When BiPdTe (Pmn21) is calculated with r²SCAN+rVV10, the Pd–Te nearest-neighbor distance is 2.70 Å and the Bi–Pd nearest-neighbor distance is 2.76 Å. We ran DFT (r2SCAN) on PdCrSnO₆ (P4₂nm, tetragonal) (for T = 600 K) and found that its frequency at which the normalised accumulated lattice thermal conductivity for 100 nm crystallites reaches 50% is 106 1/cm and its frequency at which the normalised accumulated lattice thermal conductivity for 100 nm crystallites reaches 90% is 241 1/cm. When silver plumbite (Ag₂PbO₂) (C2/c, monoclinic) (for T = 300 K) is calculated with DFT (r2SCAN), the frequency below which phonons contribute 50% of κ_L is 36 1/cm and the frequency below which phonons contribute 90% of κ_L is 271 1/cm. When SnPt₄S₃Se₇ (P3m1, trigonal) ((0001) biaxial strain, ε = -0.75%) is calculated with r²SCAN+D3(BJ), the volume is 21.2 Å³/atom. We ran DFT (r2SCAN) on BaH₄I₂O₁₀·2H₂O (C2/c, monoclinic) and found that its bulk modulus B_0 is 43 GPa. We ran r²SCAN+rVV10 on TbCo₃B₂ (P6/mmm, hexagonal) and found that its E_f is -0.44 eV/atom. We ran HSE06 + SOC on electrons in MgZrN2 (I41/amd) and found that its (PF/τ)_max (300 K) is 3.4 ×10¹⁰ W/(m K² s), its (PF/τ)_max (600 K) is 9.4 ×10¹⁰ W/(m K² s) and its (PF/τ)_max (900 K) is 17 ×10¹⁰ W/(m K² s). We ran DFT (r2SCAN) on a neutral O vacancy defect in a sheet of Y₂OBr₂ (20-atom supercell) and found that its thickness between the outermost atoms is 6.771 Å, its mean outward NN displacement Δr around the defect is 0.077 Å and its maximum displacement of a host atom from its unrelaxed position is 0.129 Å.